First-principles data

1. ScCuSe₂ (C2/m): DFT (r2SCAN) single-axis rms displacement u_rms (Cu, 0 K) 0.051 Å, single-axis rms displacement u_rms (Sc, 0 K) 0.049 Å, single-axis rms displacement u_rms (Se, 0 K) 0.041 Å
2. Sn₄Ni₃ (C2/m): DFT (r2SCAN) single-axis rms displacement u_rms (Ni, 0 K) 0.044 Å, single-axis rms displacement u_rms (Sn, 0 K) 0.036 Å
3. Na₂CuO₄H₄ (Pna2₁): DFT (r2SCAN) single-axis rms displacement u_rms (Na, 0 K) 0.066 Å, single-axis rms displacement u_rms (Cu, 0 K) 0.045 Å, single-axis rms displacement u_rms (O, 0 K) 0.068 Å, single-axis rms displacement u_rms (H, 0 K) 0.141 Å
4. MoSeS (P-6m2): r²SCAN+rVV10 single-axis rms displacement u_rms (Mo, 0 K) 0.032 Å, single-axis rms displacement u_rms (Se, 0 K) 0.037 Å, single-axis rms displacement u_rms (S, 0 K) 0.045 Å
5. InCuSe₂ (I4̄2m): r²SCAN+rVV10 single-axis rms displacement u_rms (Cu, 0 K) 0.059 Å, single-axis rms displacement u_rms (In, 0 K) 0.045 Å, single-axis rms displacement u_rms (Se, 0 K) 0.048 Å
6. IrAgS₂ (P2₁/m): DFT (r2SCAN) single-axis rms displacement u_rms (Ag, 0 K) 0.053 Å, single-axis rms displacement u_rms (Ir, 0 K) 0.026 Å, single-axis rms displacement u_rms (S, 0 K) 0.043 Å
7. Mn2Fe(CN)6 (P-31m): DFT (r2SCAN) single-axis rms displacement u_rms (Mn, 0 K) 0.048 Å, single-axis rms displacement u_rms (Fe, 0 K) 0.039 Å, single-axis rms displacement u_rms (C, 0 K) 0.060 Å, single-axis rms displacement u_rms (N, 0 K) 0.069 Å
8. Sc₂Ba₃F₁₂ (P4/mbm): DFT (r2SCAN) single-axis rms displacement u_rms (Ba, 0 K) 0.038 Å, single-axis rms displacement u_rms (Sc, 0 K) 0.042 Å, single-axis rms displacement u_rms (F, 0 K) 0.064 Å
9. InRhTm₄ (F4̄3m): DFT (r2SCAN) single-axis rms displacement u_rms (Tm, 0 K) 0.036 Å, single-axis rms displacement u_rms (Rh, 0 K) 0.041 Å, single-axis rms displacement u_rms (In, 0 K) 0.039 Å
10. FeNaCs₂F₆ (Fm3̄m): r²SCAN+U single-axis rms displacement u_rms (Cs, 0 K) 0.042 Å, single-axis rms displacement u_rms (Na, 0 K) 0.070 Å, single-axis rms displacement u_rms (Fe, 0 K) 0.042 Å, single-axis rms displacement u_rms (F, 0 K) 0.067 Å
11. Ta₂Bi₄O₁₁ (P1̄): DFT (r2SCAN) single-axis rms displacement u_rms (Bi, 0 K) 0.033 Å, single-axis rms displacement u_rms (Ta, 0 K) 0.028 Å, single-axis rms displacement u_rms (O, 0 K) 0.061 Å
12. LaKTe₂ (R3̄m): r²SCAN+rVV10 single-axis rms displacement u_rms (K, 0 K) 0.065 Å, single-axis rms displacement u_rms (La, 0 K) 0.039 Å, single-axis rms displacement u_rms (Te, 0 K) 0.042 Å
13. AlInMgSe₄ (I4̄): r²SCAN+rVV10 single-axis rms displacement u_rms (Mg, 0 K) 0.061 Å, single-axis rms displacement u_rms (In, 0 K) 0.042 Å, single-axis rms displacement u_rms (Al, 0 K) 0.054 Å, single-axis rms displacement u_rms (Se, 0 K) 0.046 Å
14. La4Sb3 (I-43d): r²SCAN+rVV10 single-axis rms displacement u_rms (La, 0 K) 0.039 Å, single-axis rms displacement u_rms (Sb, 0 K) 0.039 Å
15. ordered Mg₀.₄Cd₀.₆Te₀.₂S₀.₈ (I4̄m2): r²SCAN+rVV10 single-axis rms displacement u_rms (Mg, 0 K) 0.060 Å, single-axis rms displacement u_rms (Cd, 0 K) 0.047 Å, single-axis rms displacement u_rms (Te, 0 K) 0.043 Å, single-axis rms displacement u_rms (S, 0 K) 0.054 Å
16. Zn₂PO₅H (P1̄): DFT (r2SCAN) single-axis rms displacement u_rms (Zn, 0 K) 0.044 Å, single-axis rms displacement u_rms (H, 0 K) 0.133 Å, single-axis rms displacement u_rms (P, 0 K) 0.040 Å, single-axis rms displacement u_rms (O, 0 K) 0.057 Å
17. ordered Ba₀.₅Sr₀.₅As (P6̄2m): r²SCAN+rVV10 single-axis rms displacement u_rms (Ba, 0 K) 0.040 Å, single-axis rms displacement u_rms (Sr, 0 K) 0.044 Å, single-axis rms displacement u_rms (As, 0 K) 0.046 Å
18. ZnGeN₂ (P2₁/c): DFT (r2SCAN) single-axis rms displacement u_rms (Zn, 0 K) 0.041 Å, single-axis rms displacement u_rms (Ge, 0 K) 0.034 Å, single-axis rms displacement u_rms (N, 0 K) 0.050 Å
19. HoCsS₂ (R3̄m): r²SCAN+rVV10 single-axis rms displacement u_rms (Cs, 0 K) 0.045 Å, single-axis rms displacement u_rms (Ho, 0 K) 0.034 Å, single-axis rms displacement u_rms (S, 0 K) 0.051 Å
20. YAg2ScO4 (P-3m1): DFT (r2SCAN) single-axis rms displacement u_rms (Ag, 0 K) 0.047 Å, single-axis rms displacement u_rms (Y, 0 K) 0.039 Å, single-axis rms displacement u_rms (Sc, 0 K) 0.044 Å, single-axis rms displacement u_rms (O, 0 K) 0.055 Å
21. Ga₂Se₃O₁₂ (R3̄): DFT (r2SCAN) single-axis rms displacement u_rms (Ga, 0 K) 0.039 Å, single-axis rms displacement u_rms (Se, 0 K) 0.035 Å, single-axis rms displacement u_rms (O, 0 K) 0.063 Å
22. Hf₃GaN₂ (P6₃/mmc): DFT (r2SCAN) single-axis rms displacement u_rms (Ga, 0 K) 0.045 Å, single-axis rms displacement u_rms (Hf, 0 K) 0.027 Å, single-axis rms displacement u_rms (N, 0 K) 0.050 Å
23. MnZn₃Te₄ (P4̄3m): r²SCAN+rVV10 single-axis rms displacement u_rms (Zn, 0 K) 0.051 Å, single-axis rms displacement u_rms (Mn, 0 K) 0.051 Å, single-axis rms displacement u_rms (Te, 0 K) 0.040 Å
24. Ca5Al2Si2N8 (Pbcn): DFT (r2SCAN) single-axis rms displacement u_rms (Ca, 0 K) 0.048 Å, single-axis rms displacement u_rms (Al, 0 K) 0.042 Å, single-axis rms displacement u_rms (Si, 0 K) 0.040 Å, single-axis rms displacement u_rms (N, 0 K) 0.055 Å
25. TiZn₂O₄ (Fd3̄m): DFT (r2SCAN) single-axis rms displacement u_rms (Zn, 0 K) 0.041 Å, single-axis rms displacement u_rms (Ti, 0 K) 0.038 Å, single-axis rms displacement u_rms (O, 0 K) 0.056 Å
26. orthorhombic perovskite NaSbO₃: DFT (r2SCAN) single-axis rms displacement u_rms (Na, 0 K) 0.061 Å, single-axis rms displacement u_rms (Sb, 0 K) 0.027 Å, single-axis rms displacement u_rms (O, 0 K) 0.056 Å
27. ordered Ba₀.₅Sr₀.₅Te₀.₅Se₀.₅ (R3m): r²SCAN+rVV10 single-axis rms displacement u_rms (Ba, 0 K) 0.040 Å, single-axis rms displacement u_rms (Sr, 0 K) 0.045 Å, single-axis rms displacement u_rms (Te, 0 K) 0.041 Å, single-axis rms displacement u_rms (Se, 0 K) 0.046 Å
28. L12 Al₃Sc: DFT (r2SCAN) single-axis rms displacement u_rms (Sc, 0 K) 0.041 Å, single-axis rms displacement u_rms (Al, 0 K) 0.052 Å
29. perovskite UNaO₃: r²SCAN+U single-axis rms displacement u_rms (Na, 0 K) 0.070 Å, single-axis rms displacement u_rms (U, 0 K) 0.025 Å, single-axis rms displacement u_rms (O, 0 K) 0.063 Å
30. LiBrO₄·3H₂O (P6₃mc): r²SCAN+rVV10 single-axis rms displacement u_rms (Li, 0 K) 0.090 Å, single-axis rms displacement u_rms (H, 0 K) 0.154 Å, single-axis rms displacement u_rms (Br, 0 K) 0.044 Å, single-axis rms displacement u_rms (O, 0 K) 0.073 Å
31. BaAl₂P₄O₁₄ (P1̄): DFT (r2SCAN) single-axis rms displacement u_rms (Ba, 0 K) 0.041 Å, single-axis rms displacement u_rms (Al, 0 K) 0.043 Å, single-axis rms displacement u_rms (P, 0 K) 0.038 Å, single-axis rms displacement u_rms (O, 0 K) 0.055 Å
32. ordered Sr₀.₅Ca₀.₅ZnF₄ (I4̄): DFT (r2SCAN) single-axis rms displacement u_rms (Sr, 0 K) 0.041 Å, single-axis rms displacement u_rms (Ca, 0 K) 0.049 Å, single-axis rms displacement u_rms (Zn, 0 K) 0.047 Å, single-axis rms displacement u_rms (F, 0 K) 0.069 Å